According to PBEsol, PtZnPb2O6 (R3) (R3 order with 40% unlike pairs) (remark: doubtful) has an energy relative to the R3 ordering with 68% unlike pairs of -11.10 meV atom⁻¹.